1. Br2 Cu2 O6 Sr2 Te1 (space group P2₁/c): r2SCAN phonon entropy Sph(50 K) 43 J/(mol K), phonon entropy Sph(100 K) 118 J/(mol K), phonon entropy Sph(200 K) 246 J/(mol K), phonon entropy Sph(298 K) 344 J/(mol K), phonon entropy Sph(600 K) 547 J/(mol K), phonon entropy Sph(1000 K) 707 J/(mol K)
2. Cu1 F3 (space group P6₃22): r2SCAN phonon entropy Sph(50 K) 3.2 J/(mol K), phonon entropy Sph(100 K) 15.6 J/(mol K), phonon entropy Sph(200 K) 49.2 J/(mol K), phonon entropy Sph(298 K) 78.8 J/(mol K), phonon entropy Sph(600 K) 141.2 J/(mol K), phonon entropy Sph(1000 K) 190.4 J/(mol K)